DFT results

compound; symmetry; functional; result
InBN2; P3m1; PET-OMat-S (machine-learned potential); cell volume V (Z = 1) 43.03 Å³
PdSe; P42/mmc; DFT (PBEsol); cell volume (Z = 2) 85.50 Å³